Within DFT-r2SCAN, orthorhombic Ca2CoIr2 (Immm) is found to have an enthalpy of formation of -0.36 eV per atom.

monoclinic TiPt2Se6 (C2/m) was studied in DFT (LDA) (remark: doubtful: it includes the strain energy of another functional's geometry), where its enthalpy of formation equals -0.55 eV per atom.

triclinic C16H10ClCuN5O (P-1) was studied in r2SCAN+rVV10, where its number of electrons in occupied 2p states per N atom equals 3.3, its N 2p-band center vs. VBM (occupied states) equals -4.97 eV, its number of electrons in occupied 1s states per H atom equals 0.7, its H 1s-band center vs. VBM (occupied states) equals -6.44 eV, its number of electrons in occupied 3p states per Cl atom equals 5.1 and its Cl 3p-band center vs. VBM (occupied states) equals -4.01 eV.

Within r2SCAN+rVV10 shifted to the HSE06 gap, orthorhombic CsYCdSe3 (Cmcm) is found to have a long-wavelength limit of the optical refractive index n_∞ of 2.31, a high-frequency dielectric constant of 5.32, a n(589 nm) of 2.45, a long-wavelength Δn of 0.122, a refractive-index anisotropy at 589 nm of 0.159 and an Abbe's number of 12.

Within DFT-r2SCAN, orthorhombic ordered Mg0.5Zn0.5S (Pmn21) (evaluated at temperature T = 300 K) is found to have an ω at 50% κ_ph accumulation (100 nm grains) of 80 cm-1 and an ω at 90% κ_ph accumulation (100 nm grains) of 152 cm-1.

ScNbRuIn (P4mm) was studied in DFT-PBEsol, where its DOS within ~0.2 eV of E_F equals 0.782 states/eV per atom and its average Fermi velocity equals 2.490 10⁵ m/s.

triclinic Pb2RhF8 (P-1) was studied in DFT-HSE06, where its calculated minimum direct energy gap equals 1.76 eV.

Within HSE06 with spin-orbit coupling where it matters, at 300 K, AlSi3C3N (R3m) is found to have a density of states effective mass for electrons m_de with the HSE06 hybrid functional of 0.67 m0.

Within DFT-HSE06, triclinic NiTe4O12 (P1) is found to have a calculated SOC-corrected band gap of 1.27 eV.

layered perovskite Na2Eu2Ti3O10 was studied in DFT-r2SCAN, where its number of electrons in occupied 5d states per Eu atom equals 1.0, its normalized first moment of the occupied Eu 5d projected density of states about E_F equals -3.16 eV, its number of electrons in occupied 4f states per Eu atom equals 6.3, its normalized first moment of the occupied Eu 4f projected density of states about E_F equals -1.18 eV, its number of electrons in occupied 3d states per Ti atom equals 2.0 and its normalized first moment of the occupied Ti 3d projected density of states about E_F equals -3.47 eV.

rhombohedral CaLu2SnO6 (R3) was studied in r2SCAN+D3(BJ), where its volume equals 13.3 A^3/atom.

Within r2SCAN+U, Pu2O3 (Ia-3) is found to have a NN Pu–O separation of 2.33 Å.

Within DFT-HSE06, a defect pair of Mg incorporated on the Hf sublattice and Al incorporated on the Hf sublattice (MgHf–AlHf) in monoclinic HfO2 is found to have an E_bind (energy released on pairing) for E_F at midgap of -0.18 eV and an E_bind (energy released on pairing) for E_F at the CBM of -0.18 eV.

HfPtAu (P4/nmm) was studied in DFT-r2SCAN, where its D_calc equals 17.77 g/cm^3, its energy above the lowest-energy combination of other phases equals -40 meV atom⁻¹, its cohesion energy equals 6.13 eV per atom and its N(E_F) equals 0.29 per eV per atom.

Conduction electrons in monoclinic KPO3NH3 (P21/c) was studied in HSE06 with spin–orbit coupling, where its maximum power factor per unit relaxation time (PF/τ) at 300 K equals 3.1 ×10¹⁰ W/(m K² s), its maximum power factor per unit relaxation time (PF/τ) at 600 K equals 8.7 ×10¹⁰ W/(m K² s) and its maximum power factor per unit relaxation time (PF/τ) at 900 K equals 16 ×10¹⁰ W/(m K² s).

Sr3ZrAl2O9 (P-3m1) was studied in DFT-HSE06, where its DOS within ~0.4 eV of E_F equals 0.392 states/eV per atom.

Within DFT-r2SCAN, monoclinic IrSnP (P21/c) is found to have a Bader volume averaged over Ir sites of 20.2 Å^3, a Bader volume averaged over Sn sites of 20.0 Å^3 and a Bader volume averaged over P sites of 16.9 Å^3.

Within DFT-r2SCAN, BaPdCuSi (R3m) is found to have an optical absorption per unit volume of a small spherical particle in water between 400 and 700 nm of 34 μm²/μm³ and an optical absorption per unit volume of a small spherical particle in water between 700 and 1350 nm of 6.0 μm²/μm³.

tetragonal ordered NaBa0.5Sr0.5As (P-4m2) was studied in DFT-r2SCAN, where its maximum phonon frequency at Γ (simulation cell) equals 178.4 cm-1 and its E_mix (ref. NaSrAs and NaBaAs, both F-43m) equals 6.025 meV atom⁻¹.

Within DFT-r2SCAN, orthorhombic Sc6Mg5Sb (Cmmm) is found to have a density of electronic states at ε_F of 0.77 per eV per atom.

Within DFT-r2SCAN, Ta2Rh3Pt3 (Pmmm) is found to have an enthalpy of formation of -0.73 eV per atom.

triclinic SnPbCd2Br4I4 (P-1) (ε_biax = +0.75% in the (100) plane) was studied in r2SCAN+rVV10, where its harmonic average of the effective mass of holes over crystal directions equals 1.158 m0, its strain energy E_s equals 0.373 meV atom⁻¹ and its half-trace of the in-plane stress tensor (compression negative) equals 0.232 GPa.

Within DFT-r2SCAN, the (100) surface of anti-K2NiF4-type K4OBr2 (film thickness 5.1 Å) is found to have a surface ionization energy of 2.69 eV.

tetragonal Rb3MgH5 (I4/mcm) was studied in DD-r2SCANH with spin-orbit coupling, where its E_g^dir − E_g (DD-r2SCANH) equals 0.04 eV.